At the r²SCAN level, PtRbCsCl₄Br₂ (I-4m2) shows a unit cell volume of 554.1 Å³ and a number of atoms in the cell of 18.

At the GGA-PBE level, AlInO₃ (Cc) shows a unit cell volume (Z = 4) of 308.2 Å³.

At the PET-OMat-S (machine-learned potential) level, AuPdRhZr (Pmmm) shows a unit cell volume of 66.43 Å³, a number of formula units Z of 1 and a volume per atom of 16.61 Å³.

According to r²SCAN, RuW₄Ta (P-3m1) has a unit cell volume of 95.01 Å³ and a number of formula units Z of 1.

According to GGA-PBEsol, carbon diselenide (C222₁) has a unit cell volume of 484.6 Å³ and a number of atoms in the cell of 24.

According to DFT-LDA, In3SbAs2 (P3m1) has a unit cell volume (Z = 1) of 177.8 Å³.

According to r²SCAN, AlMo₂B₂ (P4/mbm) has a unit cell volume of 108.2 Å³ and a number of formula units Z of 2.

According to PW91, AlBN₂ (Cm) has a unit cell volume of 142.4 Å³, a number of atoms in the cell of 16 and a volume per atom of 8.899 Å³.

According to GGA-PBEsol, YNbO4 (P-4m2) has a unit cell volume of 67.64 Å³ and a number of formula units Z of 1.

At the GGA-PBE level, IrMgPb₂O₆ (Fm-3m) shows a unit cell volume of 512.3 Å³ and a number of formula units Z of 4.

At the r²SCAN level, NiHfSi (Pnma) shows a unit cell volume (12 atoms) of 173.0 Å³ and a volume per atom of 14.42 Å³.

According to r²SCAN, GeCSi2O8 (C2) has a unit cell volume of 280.9 Å³ and a number of formula units Z of 2.

At the vdW-DF-cx level, InSb₂S₄Cl (C2/m) shows a unit cell volume of 762.2 Å³, a number of atoms in the cell of 32 and a volume per atom of 23.82 Å³.

At the GGA-PBEsol level, In₄RhIr (P4/mmm) shows a unit cell volume of 125.4 Å³ and a number of atoms in the cell of 6.

At the MACE-MPA-0 (machine-learned potential) level, NiPdCaSrAs₄ (P1) shows a unit cell volume of 331.5 Å³ and a number of atoms in the cell of 16.

According to GGA-PBE, MoTi₂CrO₈ (Imm2) has a unit cell volume (Z = 2) of 256.1 Å³ and a volume per atom of 10.67 Å³.